DFT results

We ran r2SCAN+rVV10 on NH₄In(C₂O₄)₂·2H₂O in P6₂22, hexagonal and found that its cell volume V is 792.7 Å³ and its number of atoms in the cell is 72. When Ge₅SSe₄ in C2/m, monoclinic is calculated with DFT (r2SCAN), the cell volume V is 433.4 Å³ and the number of formula units Z is 2. We ran SevenNet-0 (machine-learned potential) on Ni₃PtSi₂ in P-6m2, hexagonal and found that its cell volume V (6 atoms) is 72.83 Å³ and its volume per atom is 12.14 Å³. We ran rigid-ion Morse (force field) on ZnMgO₂ in P3m1, trigonal and found that its cell volume V is 94.75 Å³, its number of formula units Z is 2 and its volume per atom is 11.84 Å³. We ran r2SCAN+U on Ni₄Mg₃O₈ in R-3m, rhombohedral and found that its cell volume V (hexagonal axes, Z = 3) is 431.1 Å³. When WS₃ in P4/ncc, tetragonal is calculated with PET-OMat-S (machine-learned potential) (remark: doubtful: it relaxed to a cell whose proportions differ from the given one's by over 8%), the cell volume V is 446.5 Å³ and the number of formula units Z is 4. When Ta₂Se in P4/nmm, tetragonal is calculated with MACE-MPA-0 (machine-learned potential), the cell volume V (Z = 2) is 127.7 Å³. We ran PET-OMat-S (machine-learned potential) on Ir₂MgGe in Fm-3m, cubic and found that its cell volume V (Z = 4) is 232.1 Å³. We ran DFT (r2SCAN) on PtCo₂ in C2/c, monoclinic and found that its cell volume V (Z = 4) is 149.8 Å³ and its volume per atom is 12.48 Å³. We ran DFT (r2SCAN) on Zr4SnSi3 in P21/m and found that its cell volume V (16 atoms) is 304.5 Å³. We ran DFT (r2SCAN) on TaSiO₄ in P1, triclinic and found that its cell volume V is 499.0 Å³ and its number of atoms in the cell is 36. We ran rev-vdW-DF2 on Mo₂TiWS₈ in P-6m2, hexagonal and found that its cell volume V is 219.6 Å³ and its number of atoms in the cell is 12. We ran DFT (r2SCAN) on ZnCu₂V in P4/mmm, tetragonal and found that its cell volume V is 100.9 Å³ and its number of atoms in the cell is 8. We ran DFT-PBEsol on PtSn₂HfS₈ in C2/m, monoclinic and found that its cell volume V is 531.9 Å³, its number of formula units Z is 2 and its volume per atom is 22.16 Å³. We ran r2SCAN+rVV10 on Rh₂VTa₃ in Fmm2, orthorhombic and found that its cell volume V is 389.2 Å³ and its number of atoms in the cell is 24. When hexagonal perovskite Nb₄Ba₅O₁₅ is calculated with r2SCAN+D4, the cell volume V is 343.2 Å³ and the number of formula units Z is 1. We ran DFT-PBEsol on MoNb₂Si₂ in P4/mbm, tetragonal and found that its cell volume V is 150.8 Å³ and its number of formula units Z is 2. When MnPbAg₂Br₈ in P2/m, monoclinic is calculated with r2SCAN+U+rVV10, the cell volume V is 342.4 Å³, the number of atoms in the cell is 12 and the volume per atom is 28.53 Å³. We ran DFT (r2SCAN) on Ru3Ge2 in P4132 and found that its cell volume V (Z = 4) is 284.8 Å³ and its volume per atom is 14.24 Å³. We ran r2SCAN+rVV10 on Cd₂RbCl₅ in Cmcm, orthorhombic and found that its cell volume V is 834.2 Å³ and its number of formula units Z is 4. When MoCa₃O₆ in R-3, rhombohedral is calculated with DFT (r2SCAN), the cell volume V (hexagonal axes) is 834.3 Å³ and the number of formula units Z is 6. When Fe₂K₃Cl₈ in P-1, triclinic is calculated with r2SCAN+U+rVV10, the cell volume V is 364.0 Å³ and the number of formula units Z is 1. When AuLi₃O₃ in P4₂/mnm, tetragonal is calculated with SevenNet-0 (machine-learned potential), the cell volume V (28 atoms) is 311.0 Å³. We ran optB88-vdW on Zr3NbC4 in Cmmm and found that its cell volume V (Z = 2) is 202.0 Å³. We ran MACE-MPA-0+D3(BJ) (machine-learned potential) on LiNaO in F-43m, cubic and found that its cell volume V is 133.8 Å³ and its number of formula units Z is 4. When zincite (ZnO) is calculated with DFT (r2SCAN), the cell volume V is 47.44 Å³ and the number of formula units Z is 2. When InAl3P2As2 in I212121 is calculated with GFN1-xTB (tight binding), the cell volume V is 720.6 Å³, the number of formula units Z is 4 and the volume per atom is 22.52 Å³. We ran DFT (r2SCAN) on AlAg₂Ti₃ in P4/mmm, tetragonal and found that its cell volume V is 99.12 Å³, its number of atoms in the cell is 6 and its volume per atom is 16.52 Å³. When Au₄Pd₆LaSr in Immm, orthorhombic is calculated with hybrid DFT (HSE06), the cell volume V (Z = 2) is 472.9 Å³. We ran DFT-PBEsol on SrCsSb in P4/nmm, tetragonal and found that its cell volume V is 278.1 Å³ and its number of formula units Z is 2. When Pd₂O₅S in P-1, triclinic is calculated with r2SCAN+rVV10, the cell volume V is 226.4 Å³, the number of formula units Z is 2 and the volume per atom is 14.15 Å³. When Na2LiScF6 in Fm-3m is calculated with DFT-PBEsol, the cell volume V is 495.0 Å³, the number of formula units Z is 4 and the volume per atom is 12.37 Å³.